* La$_6$SbO$_{12}$ [R$\bar{3}$, No. 148]: r2SCAN log moment slope with log volume 0.25, hydrostatic bulk modulus 130 GPa
* Zn$_3$SeTe$_2$ [C222, No. 21]: PBEsol calculated smallest direct gap 0.386 eV
* NaYCu$_2$P$_2$ [P$\bar{3}$m1, No. 164]: r2SCAN volume 17.9 Å³ per atom
* NiAu$_2$Te$_2$ [Ibam, No. 72]: r2SCAN volume 21.0 Å³ per atom
* cobalt monosilicide [Pnma, No. 62], (001) biaxial strain, ε = -1.2%: PBEsol volume 11.1 Å³ per atom
* Hf2CrRh [P4/mmm]: LDA density of states within about 0.2 eV of the Fermi level 0.851 states/eV per atom, mean Fermi velocity 2.946 10⁵ m/s, largest spin moment on one atom 0.000 μB
* Ba$_2$CaCr$_2$O$_6$ [I4/mmm, No. 139]: r2SCAN+U mean electron effective mass 0.90 electron masses
* Y2Pd4GaAl3 [P-4m2]: r2SCAN resistivity times mean free path along worst axis 20.6 ×10⁻¹⁶ Ω m²
* Na4Au2O [P4/nmm], (203) surface: r2SCAN surface energy 0.41 J/m²
* MgTi5Mn4 [P4/mmm]: r2SCAN permittivity at 633 nm (ε1) 7.2, permittivity at 633 nm (ε2) 24
* rhombohedral BTO, substitutional Cu on the Ba site (Cu$_\text{Ba}$), under the most favorable growth conditions for the defect: r2SCAN with HSE06 band edges formation energy with Fermi level at valence band top (charge +1) -0.12 eV, formation energy with Fermi level at valence band top (charge -1) 4.07 eV
* Na3NbOF6 [P212121]: r2SCAN electrons per atom (filled shells, Nb 4d) 2.3, band centre from the valence band top (filled shells, Nb 4d) -2.94 eV, electrons per atom (filled shells, O 2p) 4.7, band centre from the valence band top (filled shells, O 2p) -0.50 eV, electrons per atom (filled shells, F 2p) 5.6, band centre from the valence band top (filled shells, F 2p) -1.91 eV
* K$_3$NaCe$_3$S$_8$ [R$\bar{3}$m, No. 166]: r2SCAN+rVV10 hole mass (in the ab plane) 5.1 m_e, hole mass (along c) 8.7 m_e
* Zr$_2$Nb$_3$CrN$_6$ [P3m1, No. 156], spins antiparallel between neighbouring (0001) planes: HSE03 (remark: doubtful: it includes the strain energy of another functional's geometry) energy relative to the ferromagnetic start 17.83 meV per Cr atom
* ScCoPtAl [F$\bar{4}$3m, No. 216]: r2SCAN volume 14.9 Å³ per atom
* Y$_6$ZnTe$_5$ [C2/m, No. 12]: r2SCAN+rVV10 electrons per atom (filled shells, Y 4d) 2.2, band centre from the Fermi level (filled shells, Y 4d) -2.79 eV, electrons per atom (filled shells, Zn 3d) 9.9, band centre from the Fermi level (filled shells, Zn 3d) -7.08 eV, electrons per atom (filled shells, Te 5s) 1.6, band centre from the Fermi level (filled shells, Te 5s) -12.65 eV